Formula & Symmetry & Method & Result \\
\hline
inverse perovskite Sr$_3$SnO & - & r2SCAN & unit-cell volume 136.9 Å³; number of atoms in the cell 5 \\
Ge1 Pb2 Si9 & P3m1 & SCAN & unit cell volume 275.0 Å³; number of formula units Z 1 \\
Ca2MgN6C6O6 & R-3 & HSE06 & volume of the conventional unit cell (hexagonal axes) 641.0 Å³; number of formula units Z 3 \\
Hf12 N7 Zr1 & R$\bar{3}$ & r2SCAN & volume of the conventional unit cell (hexagonal axes) 907.8 Å³; number of atoms in the cell 60 \\
Ca1 Mg1 O8 S1 Te1 & P3m1 & PBEsol & unit cell volume (Z = 1) 167.8 Å³ \\
ordoñezite (ZnSb$_2$O$_6$) & - & BEEF-vdW & volume of the conventional unit cell 214.9 Å³; number of formula units Z 2 \\
Cd6 S3 Se2 Te1 & P3m1 & PBE & unit cell volume 347.5 Å³; number of formula units Z 1 \\
Al2 As1 In1 P2 & Imm2 & GFN1-xTB (tight binding) & volume of the unit cell (12 atoms) 277.5 Å³ \\
Br1 P1 Ta4 & P4mm & MACE-MPA-0 (machine-learned potential) & unit-cell volume 118.5 Å³; number of atoms in the cell 6 \\
Cs2 Pt1 S1 Te2 & P$\bar{1}$ & r2SCAN+rVV10 & unit-cell volume 433.6 Å³; number of atoms in the cell 12; volume per atom 36.13 Å³ \\
Ag3 Pd1 & Pm$\bar{3}$m & PBE & conventional cell volume (Z = 1) 68.92 Å³; volume per atom 17.23 Å³ \\
Ir1 Pd1 Rh1 Ta1 & Pmmm & r2SCAN & unit cell volume 59.20 Å³; number of formula units Z 1; volume per atom 14.80 Å³ \\
Ge1 Si4 & Imm2 & PBEsol & unit cell volume 410.5 Å³; number of formula units Z 4; volume per atom 20.53 Å³ \\
Al7 B1 C16 N8 Si16 & P3m1 & HSE06 & cell volume (Z = 1) 485.3 Å³; volume per atom 10.11 Å³ \\
B1 Be1 Zr1 & P$\bar{6}$m2 & r2SCAN & volume of the unit cell (Z = 1) 35.25 Å³ \\
Ir7 V3 & C2/m & r2SCAN & cell volume V (Z = 2) 276.6 Å³ \\
rock-salt NaF & - & LDA & cell volume 92.37 Å³; number of atoms in the cell 8 \\
CaYLi2Pb2 & P-3m1 & PET-OMat-S (machine-learned potential) & unit cell volume (6 atoms) 152.5 Å³ \\
Ga8 Mg16 N32 P7 Sb1 & Cm & r2SCANh & cell volume (128 atoms) 1423 Å³; volume per atom 11.12 Å³ \\
C6H18AlCl3N2 & Pnma, #62 & r2SCAN+D4 & volume of the unit cell (Z = 4) 1196 Å³ \\
Pd1 V7 & I4/mmm & PET-OMAD-S (machine-learned potential) & cell volume 209.4 Å³; number of atoms in the cell 16 \\
Ga1 Mn3 Sc1 Zr1 & P6$_3$mc & r2SCAN & cell volume V 202.4 Å³; number of atoms in the cell 12 \\
Co2 Pd8 Pt1 & C2/m & PBEsol & cell volume (Z = 2) 307.0 Å³ \\
Cr3 F1 O7 Re1 & Amm2 & r2SCAN & volume of the unit cell (24 atoms) 245.8 Å³; volume per atom 10.24 Å³ \\
Ir1 Sn1 Zr1 & P$\bar{6}$2c & r2SCAN & unit cell volume (Z = 6) 345.8 Å³ \\
Bi1 O5 V1 & C2/c & vdW-DF & unit cell volume (28 atoms) 470.0 Å³ \\
stannite Cu$_2$ZnSiTe$_4$ & - & PET-OMAD-S (machine-learned potential) & conventional cell volume 418.7 Å³; number of atoms in the cell 16 \\
C2 Ge4 Pb1 Sn5 & C2 & PET-OMAD-S (machine-learned potential) & cell volume 582.5 Å³; number of atoms in the cell 24 \\
MoRuSi & I4mm & PBEsol & cell volume V (Z = 2) 80.07 Å³ \\
Cd3 Mg2 S5 & R$\bar{3}$m & PET-MAD-S 1.6 (machine-learned potential) & unit cell volume (hexagonal axes) 576.1 Å³; number of formula units Z 3 \\
Ba4BiSb & I4mm & LDA & cell volume 481.1 Å³; number of atoms in the cell 12 \\
CaFeCoSiGe & P4mm & PBEsol & unit cell volume (20 atoms) 304.5 Å³; volume per atom 15.23 Å³ \\